r2SCAN+rVV10 run on As2La3S (Immm) finished: worst-axis ρ0λ = 29.6 ×10⁻¹⁶ Ω m²
r2SCAN run on Ir3Pt3Zr10 (P-62m) finished: bare Drude plasma energy = 2.94 eV, lowest principal unscreened plasma frequency = 2.16 eV, lowest plasmon energy = 14.22 eV, solar absorptivity of the opaque material = 42 %, luminous transmittance T_lum for a 10 nm thin film = 20 %, hyperbolic bandwidth = 0.00 eV
r2SCAN+rVV10 run on Cc Cu2SiS3(010)/Pm-3m BaSnO3(110) stack, lattice match 2 finished: work of separation = 1.48 J m⁻², shortest nearest-neighbor distance across the interface = 1.59 Å, interfacial dipole shift = 0.834 eV
r2SCAN run on CuGaLa (P63/mmc) finished: magnetic polarization J = 0.11 T, spin polarization at the Fermi level = -17 %
r2SCAN run on CoFe2Ge (P4/mmm) finished: perceptual lightness L* = 80, CIE 1976 a* coordinate = 1, colour coordinate b* = 6, CIELAB chroma C* = 6
r2SCAN with spin–orbit coupling run on ClO4PbRe (C2/m) finished: band gap Eg including spin-orbit coupling (r2SCAN) = 3.12 eV
PET-OMat-S (machine-learned potential) run on NbPt8V (Cmmm), lattice parameters set to NbVAu8 values finished: lowest zone-center optical phonon frequency (negative if imaginary) = 31.80 cm^-1
r2SCAN run on 2H-S2Ta finished: mean combined spin moment of each Ta atom and the polarization it induces = 1.09 Bohr magnetons
vdW-DF2 run on YbFe2O4 (R-3m) (remark: in its own antiferromagnetic order) finished: magnetization M = 0.00 μB per atom
r2SCAN run on Hf2NSc2Sn2 (I4/mmm) finished: worst-axis ρ0λ = 23.1 ×10⁻¹⁶ Ω m²
HSE06 run on NpSe4Tl5 (C2/m) finished: computed bandgap = 0.50 eV
PBEsol run on AgMgP (P4/nmm) finished: elastic tensor component C44 = 39.41 GPa, ν (Hill average) = 0.319, longitudinal wave speed cL in a polycrystal = 5.117 km s⁻¹, polycrystalline transverse sound velocity = 2.640 km s⁻¹, Debye temperature from elastic wave velocities = 340.5 K